Computed values

r2SCAN meta-GGA predicts that Zr3FeGa3Ge2 (P-62m) has an energy of formation of -0.53 eV/atom. DFT (PBEsol) gives In5Zn (Pmma, No. 51) an energy of formation of 0.05 eV/atom. LAK predicts that NbNi2 (P6/mmm, No. 191) has an energy of formation of -0.02 eV/atom. r2SCAN meta-GGA predicts that Mg2Hf (P-3m1) has an energy of formation of 0.10 eV/atom. r2SCAN meta-GGA predicts that ZrTi2Si (P4/mmm, No. 123) has an energy of formation of -0.60 eV/atom. r2SCAN meta-GGA gives Dy2NpN4 (Pbam, No. 55) an energy of formation of -1.76 eV/atom. HSE06 hybrid DFT predicts that orthorhombic CaVO3 (Pnma) has an energy of formation of -2.90 eV/atom. r2SCAN meta-GGA predicts that NaGeSb (P63mc, No. 186) has an energy of formation of -0.25 eV/atom. OFR2 gives NaInS2 (I-42d, No. 122) (remark: doubtful: it includes the strain energy of another functional's geometry) an energy of formation of -0.98 eV/atom. r2SCAN meta-GGA predicts that Mg2AgGa (P4/mmm, No. 123) has an energy of formation of -0.16 eV/atom. r2SCAN meta-GGA gives Cu2GeTe3 (Fdd2, No. 43) an energy of formation of -0.12 eV/atom. In the lab, Cu2GeTe3 (phase not stated) shows a formation enthalpy of -92 kJ/mol (298 K, EMF). r2SCAN meta-GGA predicts that Mo4Cr2Zn3C3 (C2/c, No. 15) has an energy of formation of 0.00 eV/atom. r2SCAN meta-GGA gives CaGeSeO6 (P-31c, No. 163) an energy of formation of -1.73 eV/atom. r2SCAN meta-GGA gives ScNb3In2C2 (P3m1, No. 156) an energy of formation of -0.60 eV/atom. r2SCAN meta-GGA gives Y3PdCu2 (Cmmm) an energy of formation of -0.44 eV/atom. r2SCAN+rVV10 gives Ba2PdSe (Cmcm) an energy of formation of -1.43 eV/atom. r2SCAN+U+rVV10 predicts that Co2(TeO3)Cl2 (P21/m, No. 11) has an energy of formation of -1.18 eV/atom. r2SCAN meta-GGA predicts that CeMnSi2 (Cmcm, No. 63) has an energy of formation of -0.65 eV/atom. r2SCAN+rVV10 predicts that Cs2Tl2NiPdSe4 (Pmn21, No. 31) (superlattice with a 2 + 2 repeat) has an energy of formation of -0.69 eV/atom. r2SCAN+U gives MnPaGe2O8 (I-4m2) an energy of formation of -2.37 eV/atom. PET-OMAD-S (machine-learned potential) predicts that Ba2MgH6 (P-3m1) has an energy of formation of -0.50 eV/atom. r2SCAN meta-GGA gives Co2NbGa (Fm-3m, No. 225) an energy of formation of -0.34 eV/atom. r2SCAN+rVV10 predicts that Lu2ZnSe4 (Fd-3m, No. 227) has an energy of formation of -1.70 eV/atom. r2SCAN meta-GGA gives Hf2RhCu3 (P4mm, No. 99) an energy of formation of -0.37 eV/atom. HSE06 hybrid DFT predicts that K2MnI5 (I4mm) has an energy of formation of -1.16 eV/atom. r2SCAN meta-GGA gives GaAsAl4N2P4 (Cm, No. 8) an energy of formation of -0.56 eV/atom. r2SCAN+U predicts that ThNp2F11 (Ibam, No. 72) has an energy of formation of -4.14 eV/atom. r2SCAN+rVV10 gives In2Te2S (C2/m, No. 12) an energy of formation of -0.47 eV/atom. r2SCAN+rVV10 predicts that ordered CdTe0.25Se0.75 (R3m, No. 160) has an energy of formation of -0.66 eV/atom. r2SCAN+rVV10 gives SrAs2S4 (Cc) an energy of formation of -0.77 eV/atom. r2SCAN meta-GGA predicts that Sc15Zr21B4C36 (Cm, No. 8) has an energy of formation of -0.80 eV/atom. AM05 predicts that KI (Fm-3m, No. 225) has an energy of formation of -1.46 eV/atom. In experiments on it, the formation enthalpy is -327.9 kJ/mol, or -1.699 eV/atom (298 K).